Calculations on P4132 Ta3Al2C(100) on R-3m RbSmS2(0001) with r2SCAN+rVV10 with HSE06 band edges (remark: this method failed a lab check: a barrier's change between two metals on one substrate; 4f levels left out) yield a Schottky barrier Φn of 1.66 eV and a Schottky barrier Φp of 1.43 eV.
With r2SCAN with HSE06 band edges, we obtain for a PtTe contact to 6H-SiC (0001̄) (remark: this method failed its lab check) a Schottky barrier Φn of 1.36 eV and a Schottky barrier Φp of 1.55 eV.